Simulation summary

Ag3P2S8 [P-3m1] by r²SCAN+rVV10 => (ρλ)_max (worst transport axis) 247 ×10⁻¹⁶ Ω m², spin polarisation of the current 3 %
Sc-Ni-Ir compound Sc3NiIr2 [P4/mmm] by r2SCAN => (ρλ)_max (worst transport axis) 17.7 ×10⁻¹⁶ Ω m²
Ti-Ta-Ni compound TiTaNi4 [P4/mmm] by r2SCAN => (ρλ)_max (worst transport axis) 32.9 ×10⁻¹⁶ Ω m²
Sc-Ir-Pt compound Sc4Ir2Pt [R-3m] by r2SCAN => (ρλ)_max (worst transport axis) 15.1 ×10⁻¹⁶ Ω m²